## orthorhombic Ir3 Si4 Ti2 [Cmce, No. 64]
r2SCAN results
magnetic moment: 0.00 μB per formula unit

## tetragonal Li1 Sn1 Te2 Tl1 [P4/nmm, No. 129]
PBE results
magnetic moment: 0.00 μB per formula unit

## Lu3AlO6 [P21/c]
HSE06 results
magnetic moment: 0.00 μB per formula unit

## Cd2TeS [Pmc21]
r2SCAN results
magnetic moment: 0.00 μB per formula unit